A sheet of CrPS4 (space group C2/m) (2 layers) was studied in r2SCAN+rVV10, where its energy of cleavage equals 0.3 J/m^2.